When tetragonal V2ReMn (space group P4/mmm, no. 123) is calculated with r2SCAN, with independent particles, the film's extinction coefficient k at 365 nm is 3.37 and the film's refractive index n at 365 nm is 3.77.
We ran r2SCAN, with independent particles on HfSb (space group Cmcm) and found that its film's extinction coefficient k at 365 nm is 2.30 and its film's refractive index n at 365 nm is 3.08.
When orthorhombic Th4BS3 (space group Cmmm, no. 65) is calculated with r2SCAN, with independent particles, the film's extinction coefficient k at 365 nm is 1.41 and the film's refractive index n at 365 nm is 2.01.